First-principles data

| Crystal | Space group | Case | Functional | Remark | Result | measured |
|---|---|---|---|---|---|---|
| GdNaCs$_2$P$_2$ | Ibam | - | r2SCAN+rVV10 | - | effective density of states for holes at room temperature 3.2e+19 cm⁻³; valence-band separation E$_{v1}$ − E$_{v2}$ within the VBM spin channel 0.29 eV; energy separation between the spin-up and spin-down valence-band maxima 0.19 eV | - |
| Bi2RuTiO6 | C2/m | at 12 GPa | DFT (r2SCAN) | - | longest center-to-vertex distance in the O coordination polyhedron 1.977 Å; relative volume change -7.360 % | - |
| BiSn$_3$Hg$_4$Ra$_8$ | P4/mmm | - | anisotropic Eliashberg theory in r2SCAN | - | superconducting transition temperature from anisotropic Eliashberg theory with the r2SCAN functional 1.4 K | - |
| AlCuMg$_2$S$_4$ | I$\bar{4}$2m | - | PET-OMat-S (machine-learned potential) | - | lowest zone-centre optic mode frequency (negative when imaginary) 90.85 cm-1 | - |
| InO$_3$H$_3$ | R$\bar{3}$ | - | DFT (r2SCAN) | - | distance to the convex hull 0.0 meV atom⁻¹; cohesive energy (E$_{coh}$) 3.93 eV/atom; density 4.34 g/cm^3 | InO3H3 (cubic, Im-3): density 4.4 g/cm³ (298 K) |
| Ir$_5$Hf$_3$B$_2$ | P4/mbm | - | DFT (r2SCAN) | - | unscreened intraband plasma energy 4.91 eV; minimum unscreened plasma energy over polarizations 0.90 eV; lowest volume plasmon energy E$_p$ 21.44 eV; α$_s$ (opaque sample) 44 %; daylight transmittance of a 10 nm film 21 %; energy width ΔE of the hyperbolic window 1.56 eV | - |
| InZn$_4$Au$_3$Sr$_2$ | P$\bar{4}$m2 | - | DFT (r2SCAN) | - | electron occupation of the 5d subshell per gold atom 9.8; centroid of the occupied Au 5d PDOS (E$_F$ = 0) -4.85 eV; electron occupation of the 3d subshell per zinc atom 10; centroid of the occupied Zn 3d PDOS (E$_F$ = 0) -7.52 eV; electron occupation of the 5s subshell per indium atom 1.6; centroid of the occupied In 5s PDOS (E$_F$ = 0) -5.57 eV | - |
| TmBa$_2$O$_3$F | P4/nmm | - | hybrid DFT (HSE06) | 4f levels left out | computed minimum direct band gap 4.98 eV | - |
| AlScB$_4$ | Pbam | - | DFT (r2SCAN) | - | interband ε$_2$ averaged over 800–2500 nm 30 | - |
| Rb6BrCl5 | C2/m | - | r2SCAN+rVV10 | - | electron band mass 0.43 m_e | - |
| FeN | Pmmn | - | r2SCAN shifted to the HSE06 gap | - | computed E$_{onset}$ − E$_g$ 0.26 eV; optical absorption edge at 10 μm⁻¹ (direct transitions only) 2.12 eV; ideal PCE at 0.5 μm absorber thickness (direct transitions only) 18.4 % | - |
| face-centered cubic Th | - | - | DFT (r2SCAN) | - | D(E$_F$) 1.16 per eV per atom | - |